Compound & Symmetry & Theory & Result \\
\hline
RbCeHgO3 & No. 8 & r2SCAN & conventional cell volume (Z = 24) 2831 Å³; volume per atom 19.66 Å³ \\
Sc2AsSb & C2/m & SOGGA11 & conventional cell volume 188.6 Å³; number of formula units Z 2; volume per atom 23.58 Å³ \\
LaScGa2 & P4/mmm & BEEF-vdW & conventional cell volume (4 atoms) 91.51 Å³; volume per atom 22.88 Å³ \\
InAl2P2As & No. 44 & PET-OMAD-S (machine-learned potential) & conventional cell volume (12 atoms) 273.4 Å³ \\
Hg2SSe & No. 166 & PBE & conventional cell volume (hexagonal axes) 278.1 Å³; number of atoms in the cell 12; volume per atom 23.18 Å³ \\
tetragonal LaVO4 & No. 141 & LDA & conventional cell volume 349.2 Å³; number of atoms in the cell 24 \\
Li2Cd3SiAs4 & P-42m & r2SCAN & conventional cell volume (Z = 1) 223.0 Å³ \\
Gd3O & No. 182 & HSE06 & conventional cell volume 194.4 Å³; number of formula units Z 2 \\
RbCuWO4 & No. 82 & r2SCAN & conventional cell volume (Z = 2) 262.2 Å³ \\
Cd3HgTe4 & Fmm2 & PET-OMat-S (machine-learned potential) & conventional cell volume 1169 Å³; number of formula units Z 4 \\
hexagonal Gd2O3 & P-3m1 & PBEsol & conventional cell volume (5 atoms) 69.37 Å³; volume per atom 13.87 Å³ \\
TaInSe2 & No. 187 & PBEsol & conventional cell volume (Z = 1) 91.60 Å³ \\